Simulation summary

We ran r²SCAN on Ca5Ge3O11 (space group P-1) (at a temperature of 600 K) and found that its median phonon MFP for thermal transport is 4.6 nm, its median phonon group velocity (heat-carrying modes) is 3.0 km s⁻¹ and its median phonon lifetime (heat-carrying modes) is 1.5 ps.

When MnRuSe2 (space group P-4m2) (at a temperature of 600 K) is calculated with r²SCAN+rVV10, the median phonon MFP for thermal transport is 26 nm, the median phonon group velocity (heat-carrying modes) is 2.1 km s⁻¹ and the median phonon lifetime (heat-carrying modes) is 11 ps.

We ran r²SCAN on InP4N7 (space group Pmn2_1) (at a temperature of 300 K) and found that its median phonon MFP for thermal transport is 10 nm, its median phonon group velocity (heat-carrying modes) is 2.6 km s⁻¹ and its median phonon lifetime (heat-carrying modes) is 4.0 ps.

We ran r²SCAN on ScGeNbO6 (space group P42nm) (at 300 K) and found that its median phonon MFP for thermal transport is 24 nm, its median phonon group velocity (heat-carrying modes) is 4.0 km s⁻¹ and its median phonon lifetime (heat-carrying modes) is 5.2 ps.